DFT results

Formula  Space group  Method  Conventional cell volume (hexagonal axes) [Å³]  Number of formula units Z  Volume per atom [Å³]
HgMg3S3Te  R3m  GGA-PBEsol  610.4  3  25.43